Computed values

r²SCAN+rVV10 gives trigonal AlGaSeS (P3m1) a formation energy per atom of -0.8 eV/atom.